| Compound | Space group | Theory | Result |
|---|---|---|---|
| Ge2HfSi2Ti | F222 | PET-OMat-S (machine-learned potential) | unit cell volume 388.3 Å³; number of formula units Z 4; volume per atom 16.18 Å³ |
| Bi2NiSe5Sr | P4/mbm | DFT-r2SCAN | unit cell volume (18 atoms) 507.2 Å³; volume per atom 28.18 Å³ |